Formula & Symmetry & Method & Remark & Result \\
\hline
β-Nb2C & P-31m & r2SCAN meta-GGA & - & total magnetic moment 0.00 μB/formula unit \\
LiCrAs2O7 & C2 & r2SCAN meta-GGA & other calculations of this phase find no net moment & magnetic moment 3.00 μB/formula unit \\
Al2MoTe4 & P-1 & r2SCAN+rVV10 & - & magnetic moment 0.00 μB per formula unit \\
Hf2ZrN & Cmmm & r2SCAN meta-GGA & - & magnetic moment 0.00 μB per formula unit \\
CuGaCl4 & P-42c & r2SCAN+U+rVV10 & - & magnetic moment 0.00 μB per formula unit \\
MgCo3O4 & P3m1 & DFT (PBEsol) & doubtful; another spin order may be lower & net magnetic moment 8.59 μB per formula unit \\
ScHf5S8 & C2/m & r2SCAN meta-GGA & - & net magnetic moment 0.00 μB/formula unit \\
NbTi2SnO8 & Imm2 & WC & - & magnetic moment per formula unit 0.00 μB \\
CsCl-type TiNi & - & LAK & in its own antiferromagnetic order & net moment 0.00 μB/formula unit \\
VCl2 & C2/m & rVV10 & - & total magnetic moment per formula unit 0.00 μ_B \\
Sc3Se4 & Cmmm & r2SCAN meta-GGA & - & magnetic moment 0.00 μB/formula unit \\
Mn3Al5 & Cmmm & MS-PBEl & - & net moment per formula unit 0.00 μB \\
Os2OBr8 & C2/m & r2SCAN+rVV10 & - & net magnetic moment 0.00 μB per formula unit \\
TiCr2Ge6 & C222 & DFT (PBE) & another spin order may be lower & net moment per formula unit 2.01 μB \\
Cu2Sb-type MnAlGe & P4/nmm & SCAN & - & total spin moment 2.12 μB/formula unit \\
monoclinic Cu2SiS3 & Cc & r2SCAN+rVV10 & - & total spin moment 0.00 μB/formula unit \\